With LAK, we obtain for Eu₃S₄ (trieuropium tetrasulfide) [I4̄3d] a volume of the conventional unit cell of 660.2 Å³, a number of atoms in the cell of 28 and a volume per atom of 23.58 Å³.
Calculations on CoB (cobalt monoboride) [Cmcm] with HISS yield a volume of the conventional unit cell of 58.91 Å³, a number of atoms in the cell of 8 and a volume per atom of 7.363 Å³.